Computed values

r2SCAN run on Cd3Mg2Te5 [R3m] finished: unit-cell volume (hexagonal axes, 30 atoms) = 1040 Å³
EAM (force field) run on Ta7Co [Pm-3] finished: unit-cell volume = 141.6 Å³, number of formula units Z = 1
r2SCAN run on In2GaAlSb3P [Cm] finished: unit-cell volume = 474.1 Å³, number of formula units Z = 2, volume per atom = 29.63 Å³
LDA run on Au4Ga4S3Se5 [P3m1] finished: unit-cell volume = 360.4 Å³, number of formula units Z = 1
r2SCAN run on MnPd2Zn [Fm-3m] finished: unit-cell volume (Z = 4) = 233.0 Å³, volume per atom = 14.56 Å³
r2SCAN+U+rVV10 run on KNiPO4·H2O [Pmn21] finished: unit-cell volume = 210.6 Å³, number of formula units Z = 2
r2SCAN+rVV10 run on C28H18Br4CoF2N2O2 [C2] finished: unit-cell volume = 1285 Å³, number of formula units Z = 2
PBEsol run on Fe3Pt [P-4m2] finished: unit-cell volume (4 atoms) = 47.91 Å³
r2SCAN run on AgRe2N4 [I-42m] finished: unit-cell volume = 212.7 Å³, number of atoms in the cell = 14
r2SCAN run on AlCu [R-3m] finished: unit-cell volume (hexagonal axes) = 79.92 Å³, number of atoms in the cell = 6
PBE+D3(BJ) run on NaBaP [P-62m] finished: unit-cell volume (Z = 3) = 248.8 Å³
r2SCAN+D3(BJ)-ATM run on YSc2AlO6 [R3] finished: unit-cell volume (hexagonal axes) = 368.8 Å³, number of atoms in the cell = 30